Calculated properties

* CdZnO2 (R3m): PET-OMAD-S (machine-learned potential) unit cell volume (hexagonal axes) 165.7 Å³, number of atoms in the cell 12